Computed values

crystal, space group, method, result
antimony, P6₃/mmc, PBE+D3(BJ), cell volume (2 atoms) 51.67 Å³
diphosphorus trisulfide, R-3m, MACE-MPA-0+D3(BJ) (machine-learned potential), "cell volume (hexagonal axes, Z = 3) 280.7 Å³"
Ga₈Bi₄As₃Sb, P3m1, DFT-LDA, cell volume (16 atoms) 431.4 Å³
potassium gallium sulfide (K₃GaS₃), P2₁/c, DFT (r2SCAN), cell volume (28 atoms) 806.4 Å³
mercury tantalum oxide (HgTa₂O₆), P4₂/mnm, hybrid DFT (HSE06), cell volume (18 atoms) 229.1 Å³; volume per atom 12.73 Å³
barium nickel phosphide (Ba₂Ni₃P₃), Immm, MACE-MPA-0 (machine-learned potential), cell volume (Z = 4) 668.2 Å³; volume per atom 20.88 Å³
cesium mercury bromide (Cs₆HgBr₅), C2/m, r2SCAN+rVV10, cell volume (Z = 2) 1164 Å³; volume per atom 48.50 Å³
MgYPd5P2, P4/mmm, MACE-MPA-0 (machine-learned potential), cell volume (9 atoms) 144.8 Å³
lead hafnium titanium oxide (Pb₂HfTiO₆), R3m, PBE+U, cell volume (hexagonal axes) 410.6 Å³; number of atoms in the cell 30
zinc-blende indium arsenide, -, DFT (PBEsol), cell volume (8 atoms) 225.6 Å³
hafnium zirconium silicide (Hf₃ZrSi₈), Cm, PET-OMAD-S (machine-learned potential), cell volume 384.1 Å³; number of formula units Z 2
lutetium gallium aluminum oxide (Lu₂GaAlO₆), R3, DFT (PBEsol), "cell volume (hexagonal axes, 30 atoms) 336.0 Å³"
Ag₃Cl₂Br, Immm, DFT (PBE), cell volume 275.7 Å³; number of formula units Z 2; volume per atom 22.98 Å³
Ca2TaPt3Si4, P-4m2, DFT (r2SCAN), cell volume 178.9 Å³; number of atoms in the cell 10
Sb₂O₂Se, I4/mmm, N12, cell volume 163.6 Å³; number of formula units Z 2
Si₂GeO₆, C2, DFT-LDA, cell volume (Z = 2) 211.6 Å³; volume per atom 11.75 Å³
intermetallic ScMgPdZn, F-43m, DFT (r2SCAN), cell volume 275.0 Å³; number of atoms in the cell 16
B₂Al₄P₅As, P3m1, AM05, cell volume 214.2 Å³; number of atoms in the cell 12
B1 cesium hydride, -, AM05, cell volume (8 atoms) 262.0 Å³
lead cobalt bromide (PbCoBr₄), Cmcm, r2SCAN+U+rVV10, cell volume (24 atoms) 778.3 Å³
gallium indium arsenide (Ga₅InAs₆), P3m1, DFT (PBEsol), cell volume 286.4 Å³; number of formula units Z 1; volume per atom 23.87 Å³
intermetallic MgAuAl, Cmcm, DFT (PBEsol), cell volume (Z = 4) 215.2 Å³
lutetium scandium sulfide (LuScS₃), Pnma, DFT (r2SCAN), cell volume 414.6 Å³; number of atoms in the cell 20
Zr6Sn2O, Fm-3m, hybrid DFT (HSE06), cell volume (36 atoms) 716.2 Å³
Ge3Ir2Te3, R-3, DFT (r2SCAN), "cell volume (hexagonal axes, Z = 12) 2194 Å³; volume per atom 22.85 Å³"
Pd2Cu2Au, C2/m, DFT (r2SCAN), cell volume 141.6 Å³; number of atoms in the cell 10
rock-salt mercury telluride, Fm-3m, MACE-MPA-0 (machine-learned potential), cell volume (8 atoms) 235.7 Å³; volume per atom 29.46 Å³
Bi₄AsTeSe₃Br, Cm, PET-OMat-S+D3(BJ) (machine-learned potential), cell volume 596.2 Å³; number of atoms in the cell 20
barium cobalt rhenium oxide (Ba₂CoReO₆), Fm-3m, r2SCAN+U, cell volume (Z = 4) 530.4 Å³
BiSb₃Te₃, R-3m, rVV10, "cell volume (hexagonal axes, 42 atoms) 1449 Å³"
intermetallic Pd₄Pt₄In, I4/mmm, DFT (r2SCAN), cell volume (18 atoms) 278.5 Å³
MgCd₂Se₂Te, Imm2, N12, cell volume 355.6 Å³; number of formula units Z 2; volume per atom 29.63 Å³